DFT results

Crystal	Space group	Case	Functional	Remark	Result	experimental value
triclinic CaPO₃F·2H₂O	P1̄	-	HSE06	-	calculated band gap 7.2 eV	-
triclinic C₃₀H₂₄MnN₄O₈	P1̄	-	r²SCAN+rVV10	-	nearest neighbours (Mn–O) 2.15 Å	-
GaSb/CdSe on GaSb(110)	-	-	HSE06+SOC	this method failed a lab check: barrier for electrons	electron barrier from the first layer into the second -0.679 eV	-
tetragonal Sc₅CuIn₄	P4/mmm	-	r2SCAN	-	plasma frequency 3.39 eV; rms Fermi velocity 4.05 ×10⁵ m/s; resistivity times mean free path 19.1 ×10⁻¹⁶ Ω m²; lowest plasma frequency 2.52 eV; highest plasma frequency 3.76 eV; resistivity times mean free path along best axis 15.9 ×10⁻¹⁶ Ω m²	-
tetragonal Sc₂RuInC(110) slab	P4/mmm	terminated by RuInC over 2 Sc	r2SCAN	-	work function 4.6 eV	-
R32 Ni3Se2(10-11) on Pmmn Cu3Al(021)	-	-	r²SCAN+rVV10	-	work of separation 1.61 J/m²; shortest distance across 2.34 Å; contact potential -0.111 eV	-
RhAs4	P21/c	-	r²SCAN+rVV10	-	formation energy -0.3 eV per atom	-
orthorhombic Mg₅Ga₆	Cmmm	-	r2SCAN	-	mean Bader basin volume (Mg) 7.4 Å³; mean Bader basin volume (Ga) 29.9 Å³	-
tetragonal Hf₃Mn₂Al	P4/mmm	-	r2SCAN	-	mean interband ε2 from 800 to 2500 nm 19	-
Cs2La6N2Te7	C2/m	-	r²SCAN+rVV10	-	field gradient Vzz (Cs) -4.59 ×10²¹ V/m²; field gradient's asymmetry (Cs) 0.97; quadrupole coupling size (Cs) 0.381 MHz; highest NQR line (Cs) 0.073 MHz; field gradient Vzz (N) -1.62 ×10²¹ V/m²; field gradient's asymmetry (N) 0.66	-
gahnite (ZnAl₂O₄)	-	-	HSE06	-	lattice thermal conductivity along a at 300 K by the Boltzmann equation in HSE06 29.47 W/(m K); lattice thermal conductivity along b at 300 K by the Boltzmann equation in HSE06 29.47 W/(m K); lattice thermal conductivity along c at 300 K by the Boltzmann equation in HSE06 29.47 W/(m K); free path beyond which half of the heat is carried at 300 K by the Boltzmann equation in HSE06 114.7 nm; mean lattice thermal conductivity with one isotope of each element at 300 K by the Boltzmann equation in HSE06 30.34 W/(m K); share of the heat-carrying phonons' scattering that is by four-phonon collisions at 300 K by the Boltzmann equation in HSE06 2.6 %	thermal conductivity 27.3 W/(m K) (ceramic, 97.0% dense, xenon flash)
tetragonal CrMoO₄F	P4/nmm	-	HSE06	-	sizes of the largest moments within atomic spheres (Cr) 2.42 μB	-